DFT results

[r²SCAN+rVV10] Pt3S2 (R-3m): magnetic moment = 0.00 μB per formula unit
[DFT-PBE] Co2HfGe2 (I4/mmm): total magnetic moment = 0.00 μB per formula unit
[DFT-PBEsol] Al2MnMo3C2 (P3m1): total magnetization = 1.72 μB per formula unit
[DFT (r2SCAN)] Bi2LaO4I (P4/mmm): magnetic moment = 0.00 μB/formula unit
[hybrid DFT (HSE06)] Sn3Bi2Se6 (R-3m): net moment = 0.00 μB/formula unit
[r²SCAN+rVV10] MoCdSeO6 (P21212): total magnetic moment per formula unit = 0.00 μB
[DFT (r2SCAN)] La8Ge5I (I-4): net magnetic moment = 0.00 μB/formula unit
[r²SCAN+U+rVV10] NiK3Cl6 (P4/mnc): magnetic moment = 1.0 μB/formula unit
[rev-vdW-DF2] modified-fluorite RuO2: magnetic moment = 0.00 μB per formula unit
[DFT (r2SCAN)] Ru2CuO6 (P321) (remark: the magnetic order is undecided): magnetic moment per formula unit = 1.06 μB
[r²SCAN+D4] NbSBr3 (P63/m): total spin moment = 0.00 μB per formula unit
[DFT (r2SCAN)] TcHo4Rb4Ge (P21/m) (remark: 4f moments left out; the magnetic order is undecided): magnetic moment = 0.3 μB per formula unit
[PBE+U] Eu3MoC7 (Cmcm) (remark: another spin order may be lower): total magnetic moment = 21.0 μB/formula unit
[r²SCAN+U] Co4CaO5 (Pbcn): total magnetic moment = 0.00 μB per formula unit
[r²SCANh] Cu16In7Al8BSe16S16 (P1): total magnetic moment = 0.00 μB per formula unit
[DFT-PBEsol] CuCo (Pmmn) (remark: another spin order may be lower): magnetic moment = 1.51 μB per formula unit